Computed values

Compound	Space group	Functional	Remark	Magnetic moment [μB per formula unit]
ErPtBi	F-43m	revPBE	another spin order may be lower	2.62